DFT results

LaGaOSe2 (Pca21, orthorhombic) | DFT-r2SCAN | C11: 110 GPa | C12: 38.0 GPa | C13: 20.1 GPa | C22: 80.9 GPa | C23: 36.7 GPa | C33: 127 GPa
NaMg2(SeO3)2(OH) (Pnma, orthorhombic) | DFT-r2SCAN | C44: 24.4 GPa | C55: 36.3 GPa | C66: 10.7 GPa
CaPtSi (P21/c) | DFT-r2SCAN | C11: 117 GPa | C12: 22.0 GPa | C13: 48.2 GPa | C22: 90.0 GPa | C23: 68.0 GPa | C33: 136 GPa
NbW4Ir5 (P4/mmm, tetragonal) | DFT-r2SCAN | C11: 684 GPa | C12: 108 GPa | C13: 221 GPa | C33: 594 GPa | C44: 215 GPa | C66: 95.9 GPa
BaPt5Si2 (Immm) | DFT-r2SCAN | C44: 44.3 GPa | C55: 82.1 GPa | C66: 57.2 GPa
SrNiF5 (P21/c) | r2SCAN+U | C46: -1.1 GPa
Y2Mn2Ge2C (C2/m, monoclinic) | DFT-r2SCAN | C46: 3.7 GPa
Co2Mn3S8 (C2/m, monoclinic) | DFT-r2SCAN | C46: 2.5 GPa
Ba4GeP (P4/mmm, tetragonal) | DFT-r2SCAN | C11: 43.3 GPa | C12: 27.2 GPa | C13: 10.5 GPa | C33: 60.3 GPa | C44: 7.0 GPa | C66: 24.0 GPa
Ni8GaSi2 (C2/m, monoclinic) | DFT-r2SCAN | C46: 14.1 GPa
YFeTeO6 (P-31c, trigonal) | r2SCAN+U | C11: 288 GPa | C12: 132 GPa | C13: 103 GPa | C33: 191 GPa | C44: 84.0 GPa | C15: 23.4 GPa
marcasite-type OsSb2 | DFT-r2SCAN | C44: 64.6 GPa | C55: 114 GPa | C66: 138 GPa
AgZnGa2 (C2/c, monoclinic) | DFT-r2SCAN | C46: 14.0 GPa
Zr2Ta4Al3C3 (C2/c, monoclinic) | DFT-r2SCAN | C11: 346 GPa | C12: 102 GPa | C13: 101 GPa | C22: 347 GPa | C23: 97.4 GPa | C33: 322 GPa
SrCa2YTe4 (P2/m, monoclinic) | r2SCAN+rVV10 | C44: 40.1 GPa | C55: 39.2 GPa | C66: 29.7 GPa | C15: -14.4 GPa | C25: 15.3 GPa | C35: -0.3 GPa
KMnF4·H2O (C2/c) | r2SCAN+U | C11: 73.5 GPa | C12: 24.6 GPa | C13: 19.3 GPa | C22: 39.9 GPa | C23: 14.0 GPa | C33: 43.3 GPa